Computed values

Crystal; Space group; Theory; Remark; Total magnetic moment [μB/formula unit]
tetragonal InAl3P4; I-42m; DFT-r2SCAN; -; 0.00
CaF2-type CrO2; -; DFT-r2SCAN; another spin order may be lower; 2.00
tetragonal Ba4Zn4Pb3Sb4; P-42m; DFT-r2SCAN; -; 0.00
rhombohedral Ca4UO5; R-3m; r2SCAN+U; the magnetic order is undecided; 3.55
monoclinic AuNpI5; C2/c; r2SCAN+rVV10; -; 0.00
tetragonal MgNiPt4Ga2; P4/mmm; DFT-r2SCAN; -; 0.00
orthorhombic TlCrF5; Pmn21; PBE+U; -; 0.00
orthorhombic Fe10Pd17Al3; Cmmm; DFT-r2SCAN; -; 35.91
hexagonal ScZrPt6; P63/mmc; DFT-r2SCAN; -; 0.00
cubic TiFeCo4; F-43m; DFT (LDA); -; 6.75
Ta3MoC4; Pm-3m; DFT-r2SCAN; -; 0.00
Co3Pt2Cu7; P2/m; DFT-r2SCAN; another spin order may be lower; 6.23
orthorhombic ReFePtNi; Pmmm; rSCAN; not the ground state; 3.34
cubic PdIn; P213; r2SCAN+rVV10; -; 0.00
tetragonal NaLi5Co8Al10; P4mm; DFT-PBEsol; -; 0.00
orthorhombic In5As3P2; Imm2; r2SCAN+rVV10; -; 0.00
tetragonal Tl2ZnTe2; P-4m2; HSE06+D3; -; 0.00
double perovskite La2CoIrO6; -; PBE+U; -; 3.96
tetragonal TlBi2O6; P42/mnm; DFT-r2SCAN; -; 0.00
orthorhombic PtCo4Ni3; Pmm2; DFT-r2SCAN; another spin order may be lower; 9.98
La4Mg3Al; R-3m; DFT-r2SCAN; -; 0.00
orthorhombic Hf3Ni4Ge2Si2; Immm; DFT-PBE; -; 0.00
orthorhombic NiBeSi; Pnma; DFT-r2SCAN; -; 0.00
hexagonal ZrCoIn; P-62m; DFT-r2SCAN; the magnetic order is undecided; 0.35
monoclinic Na3U2TiS6; C2/m; DFT-r2SCAN; -; 7.00
orthorhombic LuZrGa4; Imm2; DFT-r2SCAN; -; 0.00
hexagonal LaCeBr6; P-6; DFT-PBE; -; 1.00
tetragonal ZnPdTeO6; P42nm; r2SCAN+rVV10; -; 0.00
Gd3CuO6; P-1; DFT-r2SCAN; the magnetic order is undecided; 0.00
tetragonal La2CrO4; I4/mmm; vdW-DF2; other calculations of this phase find no net moment; 2.45
orthorhombic MnFe3Pt2Co2; Pmmm; RPBE; another spin order may be lower; 15.56
monoclinic Pb5O4S; P21/m; r2SCAN+rVV10; -; 0.00